Computed values

Calculations on Br substituting for Te (site 2 of 2) in Pd13Te3 (Fd-3m) (1 in 6) with HSE06 yield an energy of substitution of 2.17 eV. Calculations on Ru<sub>Co</sub> (site 1 of 4) in monoclinic Co<sub>4</sub>Si<sub>5</sub> (cobalt silicide) (P2<sub>1</sub>/m) (1 of 16 replaced) with r2SCAN yield an energy of substitution of 0.17 eV. Calculations on Ga<sub>Li</sub> in ferroelectric LiTaO<sub>3</sub> (R3c) (1 of 8 replaced) with LAK (remark: doubtful: it includes the strain energy of another functional's geometry) yield an energy of substitution of 5.15 eV. Calculations on Pb<sub>Ga</sub> (next to 3 As and 1 Sb) in rhombohedral InGa<sub>4</sub>As<sub>3</sub>Sb<sub>2</sub> (R3m) (1 of 12 replaced) with PET-OMAD-S (machine-learned potential) yield an energy of substitution of 1.03 eV. With r²SCAN+D4, we obtain for Se<sub>Cl</sub> (site 2 of 2) in triclinic InClBr<sub>2</sub> (P1) (1 of 8 replaced) (remark: doubtful: it includes the strain energy of another functional's geometry) an energy of substitution of 2.37 eV. With N12, we obtain for P<sub>N</sub> (next to 3 Mo and 3 W) in hexagonal WMo<sub>2</sub>CrN<sub>4</sub> (tungsten molybdenum chromium nitride) (P-6m2) (1 of 16 replaced) an energy of substitution of 1.73 eV. With PBEsol, we obtain for Se<sub>Cl</sub> (site 2 of 2) in rhombohedral SrTl<sub>2</sub>SnCl<sub>6</sub> (strontium thallium tin chloride) (R3) (1 of 18 replaced) an energy of substitution of 2.45 eV. Calculations on Ga<sub>Zn</sub> in orthorhombic Zn<sub>2</sub>AlNO<sub>2</sub> (Cmc2<sub>1</sub>) (1 of 12 replaced) with r2SCAN yield an energy of substitution of 0.83 eV. With optB86b-vdW, we obtain for Sr substituting for Ba in BaLa2O4 (Fd-3m) (1 in 4) (remark: doubtful: it includes the strain energy of another functional's geometry) an energy of substitution of 0.02 eV. Calculations on Pb<sub>Al</sub> (site 3 of 4) in trigonal Sc-Hf-Al compound ScHf<sub>3</sub>Al<sub>8</sub> (P3m1) (1 of 24 replaced) with MACE-MPA-0 (machine-learned potential) yield an energy of substitution of 1.99 eV. Calculations on As<sub>Ge</sub> in tetragonal CaPtGeSi<sub>2</sub> (I4mm) (1 of 9 replaced) with PET-OMAD-S (machine-learned potential) yield an energy of substitution of 0.02 eV. With r2SCAN, we obtain for Bi<sub>Se</sub> (site 2 of 2) in trigonal RbSe (rubidium selenide) (P31m) (1 of 18 replaced) an energy of substitution of 1.97 eV.